r²SCAN predicts that monoclinic ErMoO₄F [P2₁/c, No. 14] (absolute temperature 300 K) has a lattice thermal conductivity (a) of 2.8 W/(m K), a lattice thermal conductivity (b) of 2.4 W/(m K) and a lattice thermal conductivity (c) of 3.0 W/(m K).
r²SCAN predicts that Sr6YRh(BO3)6 [R-3] (at 600 K) has a lattice thermal conductivity (a) of 1.2 W/(m K), a lattice thermal conductivity (b) of 1.2 W/(m K) and a lattice thermal conductivity (c) of 1.5 W/(m K).
r2SCAN+U predicts that triclinic FeGeF₆ [P1̄, No. 2] (absolute temperature 600 K) has a lattice thermal conductivity of 2.3 W/(m K), an isotopically pure lattice thermal conductivity of 2.3 W/(m K), a lattice thermal conductivity in 100 nm grains of 2.1 W/(m K), a lattice thermal diffusivity of 0.73 mm²/s, an isochoric heat capacity of 3.20 MJ/(m³ K) and a heat capacity weighted anharmonic linewidth percent of frequency of 7.6.
r²SCAN gives monoclinic magnesium tantalum oxide Mg₃Ta₂O₈ [C2/c, No. 15] (absolute temperature 300 K) a lattice thermal conductivity (a) of 6.0 W/(m K), a lattice thermal conductivity (b) of 5.0 W/(m K) and a lattice thermal conductivity (c) of 5.1 W/(m K).